Computed values

In2Te2BrI (Cm) | PET-OMat-S+D3(BJ) (machine-learned potential) | unit cell volume: 439.1 Å³ | number of formula units Z: 2
ScPdAg (No. 194) | SevenNet-0 (machine-learned potential) | conventional cell volume: 108.0 Å³ | number of formula units Z: 2
W4Si3C (Fmm2) | r²SCAN | cell volume V (32 atoms): 442.5 Å³ | volume per atom: 13.83 Å³
Pt4Ni4Ge3Ti5 (No. 6) | PBEsol | cell volume: 224.7 Å³ | number of formula units Z: 1